Simulation summary

Within r²SCAN+rVV10, Sr2Rh3CuBi4 [P-4m2] is found to have a real part of the dielectric constant at a wavelength of 633 nm of -3.8 and an imaginary relative permittivity (2nk) at 633 nm of 9.9.